Computed values

[r²SCAN+U] YCrIrO6 (space group P-31c): theoretical band gap = 0.54 eV
[r²SCAN with HSE06's shift] amorphous ZnO–Ga2O3 (72.6 mol% ZnO, 27.4 mol% Ga2O3) (remark: a learned potential made the glass): refractive index at 633 nm = 1.952